crystal & space group & method & result \\
\hline
LiMnGeO4 & P21/m & PBE+U & cell volume (14 atoms) 150.6 Å³ \\
epsilon-FeSi & P213 & MACE-MPA-0 (machine-learned potential) & unit cell volume 85.97 Å³; number of formula units Z 4 \\
tetragonal Rh$_{2}$CuInB & P4/mmm & MACE-MPA-0 (machine-learned potential) & unit cell volume 68.82 Å³; number of formula units Z 1 \\
tetragonal V$_{4}$Ta$_{5}$ & I4/mmm & r²SCAN & unit cell volume (Z = 2) 288.6 Å³; volume per atom 16.04 Å³ \\
Zn2HgSTeSe & Cm & GGA-PBEsol & unit cell volume (Z = 4) 601.5 Å³; volume per atom 25.06 Å³ \\
monoclinic CoVSiO$_{5}$ & Cc & r²SCAN+U & unit cell volume (32 atoms) 357.4 Å³ \\
rhombohedral Ga$_{3}$Al$_{2}$N$_{3}$P$_{2}$ & R3m & GGA-PBEsol & unit cell volume (hexagonal axes) 429.8 Å³; number of formula units Z 3 \\
Sc3GaO6 & R3 & MACE-MPA-0 (machine-learned potential) & volume of the conventional unit cell (hexagonal axes) 344.6 Å³; number of formula units Z 3 \\
LaCoSn6 & P4/mmm & GGA-PBEsol & unit cell volume 204.8 Å³; number of atoms in the cell 8 \\
monoclinic CaBi$_{2}$O$_{4}$ & C2/m & r²SCAN & unit cell volume (14 atoms) 243.1 Å³ \\
palmierite-type Ba3Nb2O8 & R-3m & HSEsol & unit cell volume (hexagonal axes, 39 atoms) 657.9 Å³ \\
InGaAl4N6 & Cm & r²SCAN & unit cell volume (Z = 2) 272.2 Å³; volume per atom 11.34 Å³ \\